{"formula": "Ba₂Cu₃S₆V", "sg": "#15", "case": "(001) slab, outermost layer Cu, subsurface S", "xc": "DFT (r2SCAN)", "surface energy [J/m2]": 0.45}
{"formula": "Cs₂F₆IrTl", "sg": "#225", "xc": "DFT (r2SCAN)", "formation energy [eV/atom]": -2.30}